Calculated properties

DFT (r2SCAN) predicts that BaNi2P2 in Fddd has a bulk resistivity times mean free path along the axis where the product is largest of 23.4 ×10⁻¹⁶ Ω m². DFT (r2SCAN) predicts that ordered Al0.5In0.5GaNAs in No. 6 has a V/N of 17.3 Å^3/atom.